Simulation summary

* orthorhombic Mn1 Sn2 Ti8 (No. 71): r2SCAN mean Bader charge on titanium atoms 0.73 e, mean Bader charge on manganese atoms -2.12 e, mean Bader charge on tin atoms -1.87 e
* cubic Co3 V1 (No. 221): r2SCAN mean Bader charge on vanadium atoms 1.10 e, mean Bader charge on cobalt atoms -0.37 e
* MgHg3S4 (P-43m): r2SCAN B0 59 GPa
* PtAlTaO6 (P42nm), holes: r2SCAN+SOC Seebeck coefficient S at T = 300 K and doping concentration 1e+18 cm⁻³ 756 μV K⁻¹, Seebeck coefficient S at T = 300 K and doping concentration 1e+19 cm⁻³ 557 μV K⁻¹, Seebeck coefficient S at T = 300 K and doping concentration 1e+20 cm⁻³ 358 μV K⁻¹, Seebeck coefficient S at T = 300 K and doping concentration 1e+21 cm⁻³ 156 μV K⁻¹
* monoclinic strontium gadolinium tantalate (No. 12): r2SCAN shifted to the HSE06 gap refractive index in the long-wavelength limit 1.97, ε_inf 3.87, real refractive index (589 nm) 2.00, Δn (long-wavelength limit) 0.021, birefringence value (Δn) at λ = 589 nm 0.022, Vd 39
* monoclinic K2 Mg1 Np2 Se6 (No. 12): r2SCAN+rVV10 electric field gradient Vzz at K -1.46 ×10²¹ V/m², asymmetry parameter of the electric field gradient at K 0.03, magnitude of CQ(K) 2.13 MHz, highest K NQR frequency 1.06 MHz, electric field gradient Vzz at Mg -0.30 ×10²¹ V/m², asymmetry parameter of the electric field gradient at Mg 0.19
* Mg2AgZn3 (Fmmm): r2SCAN electric field gradient Vzz at Ag 6.85 ×10²¹ V/m², asymmetry parameter of the electric field gradient at Ag 0.14
* monoclinic Hf1 S4 Se2 Sn2 (No. 12), ultrathin sheet, 1-layer-thick film: r2SCAN+D3(BJ) ΔEf -0.82 eV per atom
* cubic Ag1 Se8 Ti4 (No. 216): r2SCAN mean Bader basin volume V_Bader of Ag 21.8 Å3, mean Bader basin volume V_Bader of Ti 10.0 Å3, mean Bader basin volume V_Bader of Se 29.8 Å3
* monoclinic Cu1 O10 P2 Ti2 (10-1) surface (No. 14), TiO2 termination above O: r2SCAN surface energy γ 1.08 J m⁻²
* LaAgSeTe (R-3m): BLYP (remark: doubtful: it includes the strain energy of another functional's geometry) ΔEf -1.17 eV per atom
* monoclinic ZrO2 (P21/c), N on O's site next to Si on Zr's site: HSE06 (remark: the host may rearrange around N_O–Si_Zr(+7); N_O–Si_Zr(+7) may not be converged) Eb (positive if bound) for Fermi level at the host's own trapped hole's level 2.07 eV
* triclinic Bi1 Hg1 N1 (No. 2): HSE06 theoretical Eg (with SOC) 0.00 eV
* trigonal K6 O1 Se2 (No. 164), shear strain of +4.5% between the [1-100] and [0001] directions: DSH lowest photon energy hν with α ≥ 10 μm⁻¹ 4.684 eV, R(589 nm) 8.243 %, real refractive index (589 nm) 1.806, 589 nm extinction coefficient 0.000, real refractive index (193 nm) 2.570, 193 nm extinction coefficient 0.530
* α-thorium tetrachloride, temperature: 300 K: r2SCAN+rVV10 median mean free path of heat-carrying phonons 40 nm, median phonon group velocity (heat-carrying modes) 1.9 km s⁻¹, median heat-carrier lifetime 20 ps
* hexagonal Al1 In2 La6 (No. 189): r2SCAN magnetic moment 0.34 μ_B/atom